Calculated properties

[r2SCAN+rVV10] cubic aluminum(111)/tetragonal hafnium dihydride (101): separation work = 1.96 J/m2, shortest nearest-neighbor distance across the interface = 2.00 angstrom, contact potential difference = 0.297 eV
[r²SCAN] Mg4Ag3In in P4/mmm, neutral silver monovacancy (site 2 of 3), 64-atom simulation cell, with respect to the elemental phases: energy of formation = 0.6 eV
[r2SCAN+U] FrK2VO4 in I-42m: mh* (ab plane) = 3.8 m₀, effective hole mass along the crystallographic c axis = 5.8 m₀
[r2SCAN+rVV10] Tl3Sc3PaS8 in R-3m, at 300 K: median group velocity vg of the heat carriers in the most thermally resistive direction = 1.0 km s⁻¹, τ_median of heat carriers along the axis of smallest κ = 11 ps
[HSE] LaScAl2 in P4/mmm, (110) slab, film 5.0 angstroms in thickness: electronic density of states near the Fermi level (within about 0.2 eV) = 0.600 states/eV per atom
[r²SCAN] KTi5S8 in C2/m: density of states at the Fermi level = 0.35 per eV per atom
[r²SCAN] BaCuAlSi2 in I-4m2: heat of formation = -0.3 eV/atom
[r2SCAN+rVV10] C10H8CoN14 in C2/c: second-order elastic constant C11 = 23.6 GPa, second-order elastic constant C12 = 17.6 GPa, second-order elastic constant C13 = 20.5 GPa, second-order elastic constant C22 = 55.5 GPa, second-order elastic constant C23 = 25.0 GPa, second-order elastic constant C33 = 29.9 GPa
[r²SCAN] Ti2CrCoIr2Ga2 in P-4m2: shear modulus = 96.5 GPa, E-modulus = 248 GPa, ν = 0.29, mass per unit volume = 10.9 g cm⁻³, K = 193 GPa, A^U = 0.92
[r2SCAN with spin–orbit coupling] Ca3P3N7 in P2/c, n-type conduction: Seebeck coefficient S at T = 900 K and doping concentration 1e+18 cm⁻³ = -742 uV/K, Seebeck coefficient S at T = 900 K and doping concentration 1e+19 cm⁻³ = -543 uV/K, Seebeck coefficient S at T = 900 K and doping concentration 1e+20 cm⁻³ = -348 uV/K, Seebeck coefficient S at T = 900 K and doping concentration 1e+21 cm⁻³ = -163 uV/K
[r2SCAN+rVV10] GeSeS in Pmm2 (remark: may be too low, without LO-TO splitting): maximum phonon wavenumber = 423 cm^-1
[r2SCAN shifted to the HSE06 gap] Mg2HgCdS4 in I-42m: n∞ = 2.22, ε_inf = 4.93, 589 nm refractive index = 2.36, long-wavelength Δn = 0.003, Δn at 589 nm = 0.013, photon energy at which the direct absorption coefficient reaches 1 μm⁻¹ = 2.61 eV
[PET-OMAD-S (machine-learned potential)] Zr5TiN6 in P-3m1: minimum optical phonon frequency ω_min at the Γ point (imaginary modes negative) = 94.88 cm^-1
[r²SCAN] Sc9Ga3O2 in P-3m1, (10-10) slab, top layer ScGa, then 2 Sc: work function φ = 3.5 eV
[r2SCAN+rVV10] CsCuS6 in P-1: formation energy relative to the convex hull = 6 meV/atom, cohesive energy (E_coh) = 3.34 eV/atom, mass per unit volume = 3.26 g cm⁻³
[r2SCAN+rVV10] C10H9NO2Se in P-1: average electron effective mass = 10.00 m₀
[HSE] BiZr3F15 in P-1: calculated electronic band gap = 7.0 eV
[r2SCAN+rVV10] FeVTe3 in P21/m: sliding barrier ΔE_slide = 4.64 meV Å⁻², barrier height for layer gliding (at the higher-barrier gap where there are two) = 4.64 meV Å⁻²
[r²SCAN] BaPd6Ga12 in R-3m: heat of formation = -0.5 eV/atom
[HSE] K6OSe2 in P-3m1, under +1.5% shear between [1-100] and [0001]: calculated Eg (direct) = 2.692 eV, median photon energy of the optical transitions = 6.648 eV, E(ε) − E(0) = 0.269 meV/atom, tangential stress = 0.190 GPa
[HSE] Mg30ZnMnO32 in P4/mmm: largest unsigned sphere-projected magnetic moment among manganese sites = 4.21 μ_B
[r²SCAN] Cu2Ag5 in C2/m: Drude plasma energy ħΩ_p = 8.28 eV, RMS Fermi velocity = 12.3 ×10⁵ m/s, ρ0λ product = 9.14 ×10⁻¹⁶ Ω m², smallest intraband plasma frequency = 8.18 eV, maximum plasma frequency = 8.47 eV, resistivity–mean free path product along the best axis = 8.87 ×10⁻¹⁶ Ω m²
[r²SCAN] ScCrFe in C2/m: Drude plasma energy ħΩ_p = 2.73 eV, RMS Fermi velocity = 2.61 ×10⁵ m/s, ρ0λ product = 19.8 ×10⁻¹⁶ Ω m², smallest intraband plasma frequency = 2.56 eV, maximum plasma frequency = 2.81 eV, resistivity–mean free path product along the best axis = 18.2 ×10⁻¹⁶ Ω m²
[r²SCAN] La3Ni2Si4 in C2/m: shear modulus = 50.3 GPa, E-modulus = 128 GPa, ν = 0.27, mass per unit volume = 5.67 g cm⁻³, K = 92.8 GPa, A^U = 0.09